Simulation summary

MnFe3 (Pmma) by PBEsol => conventional cell volume (8 atoms) 86.11 Å³
SiCl<sub>3</sub> (No. 12) by rev-vdW-DF2 => conventional cell volume 453.9 Å³, number of formula units Z 4, volume per atom 28.37 Å³